Within LDA, Cu4 Mg1 Y1 (space group F4̄3m, cubic) is found to have a unit-cell volume of 345.5 Å³ and a number of atoms in the cell of 24. LiCrAs2O7 (space group C2) was studied in PBE+U, where its volume of the conventional unit cell equals 263.8 Å³, its number of atoms in the cell equals 22 and its volume per atom equals 11.99 Å³. Within r2SCAN+rVV10, Sb3Se2 (space group C2/m) is found to have a unit cell volume (10 atoms) of 279.4 Å³ and a volume per atom of 27.94 Å³. Within r2SCAN+rVV10, SiSbH (space group P3m1) is found to have a unit cell volume (Z = 1) of 69.85 Å³. Within r2SCAN, Ba1 F8 Sr3 (space group Pm3̄m, cubic) is found to have a volume of the conventional unit cell of 204.8 Å³ and a number of atoms in the cell of 12. Pd2 Te3 (space group R3̄m, rhombohedral) was studied in optB88-vdW, where its cell volume (hexagonal axes, 15 atoms) equals 373.7 Å³. Within optB86b-vdW, tungsten sulfide selenide (space group P321, trigonal) is found to have a conventional cell volume of 1569 Å³, a number of formula units Z of 26 and a volume per atom of 20.12 Å³. Cu1 Ga1 Po4 Zn2 (space group Pmn2₁, orthorhombic) was studied in r2SCAN, where its volume of the conventional unit cell (16 atoms) equals 497.6 Å³. K2C3O4F6 (space group C2/m) was studied in PBE0, where its unit cell volume equals 527.1 Å³, its number of formula units Z equals 2 and its volume per atom equals 17.57 Å³. HfZrO4 (space group P212121) was studied in r2SCAN, where its conventional cell volume equals 280.3 Å³, its number of atoms in the cell equals 24 and its volume per atom equals 11.68 Å³. Ba2GdSbO6 (space group Fm-3m) was studied in GAM, where its volume of the unit cell (40 atoms) equals 634.8 Å³ and its volume per atom equals 15.87 Å³. O30 U1 W9 (space group P2/c, monoclinic) was studied in HSE06, where its unit cell volume equals 1120 Å³, its number of formula units Z equals 2 and its volume per atom equals 14.00 Å³. Al3 Cr1 O6 (space group R3̄, rhombohedral) was studied in PBE, where its cell volume V (hexagonal axes) equals 541.2 Å³ and its number of atoms in the cell equals 60. In2Ga2SSe3 (space group Pm) was studied in PET-OMat-S+D3(BJ) (machine-learned potential), where its cell volume equals 208.2 Å³ and its number of formula units Z equals 1. Within SCAN+rVV10, O2 Ra1 Sr1 (space group R3̄m, rhombohedral) is found to have a conventional cell volume (hexagonal axes, Z = 3) of 238.5 Å³. Ti1 W2 (space group Fmmm, orthorhombic) was studied in r2SCAN, where its cell volume V equals 191.8 Å³ and its number of formula units Z equals 4.